DFT results

With r²SCAN with spin–orbit coupling, we obtain for C₁₃H₂₂N₂O₂ [P-1, triclinic] a r2SCAN-calculated gap including spin-orbit effects of 4.89 eV. With r2SCAN, we obtain for ScHf₂Ir₃ [P4/mmm, tetragonal] a ⟨V_Bader⟩(Sc) of 9.8 Å³, a ⟨V_Bader⟩(Hf) of 12.2 Å³ and a ⟨V_Bader⟩(Ir) of 22.9 Å³.